formula  space group  theory  remark  total spin moment [μB per formula unit]
Ir2MnSn  I4/mmm  r²SCAN  -  0.00
GdWO4Br  P-1  r²SCAN  -  0.00
NaBe$_{3}$MnF$_{9}$  P$\bar{6}$c2, No. 188  r²SCAN  another spin order may be lower  5.00
ScMnFe$_{4}$  F$\bar{4}$3m, No. 216  HSE06  -  14.33
V3O4F2  Pmn21  r2SCAN+U  -  5.00
CsRb2As2  C2/m  r2SCAN+rVV10  -  0.00
Ba$_{12}$CuAu$_{5}$  C2/m, No. 12  r2SCAN+rVV10  -  0.87
EuIn$_{15}$Te$_{7}$Se$_{16}$I  P1, No. 1  r2SCAN+rVV10  the magnetic order is undecided  7.00
TbRhSb  Pnma, No. 62  r²SCAN  4f moments left out  0.00
CuF  F$\bar{4}$3m, No. 216  LDA  -  0.00
Sr$_{2}$MgReO$_{6}$  Fm$\bar{3}$m, No. 225  r²SCAN  another spin order may be lower  1.0
Fe$_{6}$Cr$_{2}$MoMn$_{3}$  Immm, No. 71  AM05  another spin order may be lower  14.64
LiMgSn$_{4}$  Pmmm, No. 47  r²SCAN  -  0.00
CdMnSnO4  Imma  r2SCAN+U  -  0.00
Ta$_{2}$CrS$_{6}$  C2/m, No. 12  PBEsol+SOC  -  2.45
Sm$_{2}$Pd$_{2}$Pb  P4/mbm, No. 127  r²SCAN  4f moments left out  0.00
CeAu2In  Fm-3m  PBEsol  -  0.47
Ni$_{2}$Ga$_{2}$O$_{5}$  C2, No. 5  r2SCAN+U  -  1.00
B2 CoFe  -  PBE  -  4.48
K$_{2}$CuCrF$_{6}$  Fm$\bar{3}$m, No. 225  r2SCAN+U  -  0.00
ScZrTa$_{3}$Os$_{5}$  R3m, No. 160  r²SCAN  -  0.00
VTaMoNbO8  Cmm2  WC  doubtful; another spin order may be lower  4.70
Rb2Zn3S4  Ibam  r2SCAN+rVV10  -  0.00
Mn$_{2}$BiS  C2/m, No. 12  HSE06  another spin order may be lower  9.34
ScZn$_{2}$Ga  Cmc2$_{1}$, No. 36  r²SCAN  -  0.00
YMn6SnGe5  P-6m2, #187  PBEsol  another spin order may be lower  11.67
Pt$_{4}$ZnSn$_{7}$  P$\bar{4}$3m, No. 215  BEEF-vdW  -  0.00
ThPt2P2  P4/nmm  r²SCAN  -  0.00
PbS$_{2}$  Fd$\bar{3}$m, No. 227  r²SCAN  -  0.00
MgNpRuO$_{6}$  P$\bar{1}$, No. 2  r²SCAN  the magnetic order is undecided  0.67
Sr2LuSbO6  R-3  r²SCAN  -  0.00
orthorhombic BaSi$_{2}$  Pnma, No. 62  HSE06  -  0.00